At the HSE06 level, vacancy-ordered double perovskite Cs$_{2}$TeI$_{6}$ shows a valence band complexity factor N$_{v}$*K* from HSE06 of 3.8, a HSE06 hole effective mass along the lightest direction of 1.55 m0, a m$_{h}$* in the heaviest direction (HSE06) of 1.55 m0, a min[E$_{VB1}$(k) − E$_{VB2}$(k)] for the top two valence bands near the VBM (HSE06) of 0.00 eV, an assured HSE06 complexity factor for holes of 3.8 and an assured m*$_{DOS}$,h (HSE06) of 3.81 m0.